Simulation summary

r2SCAN run on Ca4N4Os (space group P-1) finished: ħω_p,a = 0.35 eV, plasma frequency along the b axis = 0.36 eV, ω_p (E ∥ c) = 0.30 eV
r²SCAN+rVV10 run on Sc3SbTe2 (space group Immm) finished: ħω_p,a = 4.19 eV, plasma frequency along the b axis = 4.63 eV, ω_p (E ∥ c) = 3.71 eV, largest principal plasma frequency = 4.63 eV
r2SCAN run on Sb3Te2 (space group P-3m1) finished: ħω_p,a = 0.66 eV, plasma frequency along the b axis = 0.66 eV, ω_p (E ∥ c) = 0.40 eV